DFT results

Calculations on MoLuO₄Cl (P-1) with optB88-vdW yield a volume of the conventional unit cell of 236.7 Å³ and a number of atoms in the cell of 14.
With r2SCAN, we obtain for ScEr₃ (Pm-3m) a volume of the conventional unit cell (Z = 1) of 116.5 Å³.